1. HfTiS2Se2 [No. 156]: rev-vdW-DF2 cell volume 131.1 Å³, number of formula units Z 1
2. ScNi4Pb [F-43m]: DFT-r2SCAN unit-cell volume 329.8 Å³, number of formula units Z 4, volume per atom 13.74 Å³
3. Ga2Li3 [No. 166]: DFT-PBE unit cell volume (hexagonal axes) 232.3 Å³, number of atoms in the cell 15
4. cadmium(II) chloride [No. 166]: DFT (LDA) cell volume V (hexagonal axes, Z = 3) 210.9 Å³
5. potassium azide [No. 166]: r2SCAN+rVV10 conventional cell volume (hexagonal axes, Z = 3) 236.8 Å³
6. PdCoCrSrP3 [No. 62]: DFT-r2SCAN volume of the unit cell (28 atoms) 451.1 Å³, volume per atom 16.11 Å³
7. CrCu2Se4 [No. 5]: rev-vdW-DF2 unit cell volume 297.1 Å³, number of formula units Z 2
8. WCs3F8 [No. 121]: r2SCAN+U volume of the unit cell (24 atoms) 461.8 Å³, volume per atom 19.24 Å³
9. BiPt4Pd4 [No. 139]: DFT-r2SCAN cell volume V 287.8 Å³, number of formula units Z 2
10. Sn3Si5C4 [Pm]: DFT-r2SCAN cell volume V 193.1 Å³, number of formula units Z 1
11. Ni2ScSi2 [No. 139]: PET-OMAD-S (machine-learned potential) unit cell volume 135.5 Å³, number of atoms in the cell 10
12. SnCO4 [No. 82]: PET-OMAD-S (machine-learned potential) volume of the conventional unit cell (Z = 2) 149.0 Å³, volume per atom 12.42 Å³
13. AlGa2InSb4 [No. 8]: DFT-PBEsol volume of the unit cell 483.3 Å³, number of formula units Z 2, volume per atom 30.21 Å³
14. bismuth monotelluride [No. 6]: r2SCAN+rVV10 unit cell volume 344.5 Å³, number of atoms in the cell 10
15. Si8Ge3C3Sn2 [No. 6]: DFT-r2SCAN unit cell volume (16 atoms) 286.7 Å³
16. Y2SrSi6 [No. 191]: DFT-r2SCAN unit cell volume (9 atoms) 181.3 Å³
17. Li6Si2O7 [P-421m]: DFT-r2SCAN unit-cell volume (Z = 2) 285.9 Å³
18. Ca3Ba5 [No. 123]: DFT-r2SCAN volume of the unit cell 464.2 Å³, number of formula units Z 1, volume per atom 58.02 Å³
19. SnPb8Ge7F48 [No. 2]: PBE0 cell volume V 1044 Å³, number of formula units Z 1
20. InOF [Fddd]: DFT-HSE06 unit-cell volume 605.3 Å³, number of formula units Z 16
21. La2RuP [Amm2]: DFT-PBEsol unit cell volume (8 atoms) 183.1 Å³, volume per atom 22.88 Å³
22. Ti2ON2 [No. 1]: DFT-HSE06 unit-cell volume (40 atoms) 414.4 Å³
23. Ta3Se [No. 223]: HSE03 cell volume V 137.1 Å³, number of formula units Z 2
24. PtLi2S3 [No. 12]: DFT-PBE cell volume V 403.0 Å³, number of atoms in the cell 24, volume per atom 16.79 Å³
25. PuRbF6 [No. 148]: r2SCAN+U volume of the unit cell (hexagonal axes) 408.7 Å³, number of formula units Z 3
26. Pb4SSe3 [No. 166]: DFT-r2SCAN volume of the conventional unit cell (hexagonal axes) 689.9 Å³, number of formula units Z 3
27. germanium(II) oxide [No. 198]: DFT-PBEsol unit cell volume (8 atoms) 112.7 Å³
28. Be(NO3)2·4H2O [No. 122]: r2SCAN+rVV10 unit-cell volume 800.5 Å³, number of atoms in the cell 84
29. barium titanium oxide [No. 20]: SevenNet-l3i5+D3(BJ) (machine-learned potential) unit cell volume 806.9 Å³, number of formula units Z 12
30. orthorhombic dichromium boride: DFT-r2SCAN conventional cell volume 443.2 Å³, number of atoms in the cell 48, volume per atom 9.234 Å³
31. germanium carbide [No. 45]: DFT (LDA) conventional cell volume (16 atoms) 177.0 Å³, volume per atom 11.06 Å³
32. SrSnBr4 [P2/m]: r2SCAN+rVV10 unit cell volume 211.1 Å³, number of formula units Z 1